DFT results

According to r2SCAN+rVV10, Zn$_2$PI (Pna2$_1$) has a unit cell volume of 405.4 Å³, a number of formula units Z of 4 and a volume per atom of 25.34 Å³. According to r2SCAN+rVV10, Cs$_2$Tl$_{12}$O$_7$ (P-3) has a conventional cell volume of 517.4 Å³, a number of formula units Z of 1 and a volume per atom of 24.64 Å³. According to DFT (r2SCAN), Cs$_5$CuAs$_2$ (R-3m) has a unit cell volume (hexagonal axes) of 938.5 Å³, a number of atoms in the cell of 24 and a volume per atom of 39.10 Å³. According to MS0, RbInGeBr$_6$ (P312) has a cell volume V (9 atoms) of 335.5 Å³ and a volume per atom of 37.27 Å³. According to hybrid DFT (HSE06), Sc$_3$Cu$_4$ (I4/mmm) has a unit-cell volume (14 atoms) of 233.7 Å³. At the PET-MAD-S 1.6+D3(BJ) (machine-learned potential) level, NaCa2CsCl6 (R3) shows a unit cell volume (hexagonal axes, 30 atoms) of 871.7 Å³ and a volume per atom of 29.06 Å³. At the DFT (PBEsol) level, monoclinic Ni$_3$Se$_4$ shows a volume of the conventional unit cell (Z = 2) of 223.4 Å³. According to PET-OMat-S (machine-learned potential), SrIrGaO$_6$ (P312) has a conventional cell volume of 128.0 Å³, a number of formula units Z of 1 and a volume per atom of 14.22 Å³. At the DFT (PBEsol) level, CoFeNi (P3m1) shows a cell volume V (Z = 1) of 31.95 Å³. At the r2SCAN+rVV10 level, TlHoTe$_2$ (R-3m) shows a unit-cell volume (hexagonal axes) of 406.2 Å³ and a number of atoms in the cell of 12. At the r2SCAN+rVV10 level, SrCu$_3$Se$_3$ (R-3) shows a cell volume V (hexagonal axes, Z = 6) of 892.9 Å³. At the SevenNet-0+D3(BJ) (machine-learned potential) level, LaPb$_2$NbO$_6$ (Pmm2) shows a conventional cell volume of 174.7 Å³, a number of formula units Z of 1 and a volume per atom of 17.47 Å³. At the GFN1-xTB (tight binding) level, TaPt8 (I4/mmm) shows a cell volume (18 atoms) of 298.9 Å³. At the vdW-DF3-opt2 level, TaPt$_3$ (P2$_1$/m) shows a conventional cell volume (16 atoms) of 250.2 Å³. According to r2SCAN+rVV10, KAu$_{11}$Ga$_{20}$ (P4/mmm) has a unit cell volume (Z = 1) of 612.5 Å³. At the DFT (r2SCAN) level, SF$_2$ (P4$_2$/mnm) shows a cell volume V (6 atoms) of 136.6 Å³.